formula	space group	system	theory	100 × F$_{cubic}$/F$_{harmonic}$ at classical thermal displacements	percent 4-phonon contribution to τ⁻¹ of heat-carrying phonons	tunnelling contribution as a percentage of thermal conductivity
Al3 N1 O3	R$\bar{3}$m, No. 166	at 600 kelvin	r²SCAN	17	7	7
Ir1 Li1 Na2 O4	P2/m, No. 10	at 600 kelvin	r²SCAN	25	20	12